Compound & Symmetry & Theory & p-type doping limit above the G0W0 VBM [eV] & n-type doping limit below the G0W0 CBM [eV] \\
\hline
ordered Ga0.25Al1.75O3 & R-3 & r²SCAN for the defects, against the other code's G0W0 band edges & 1.98 & 2.51 \\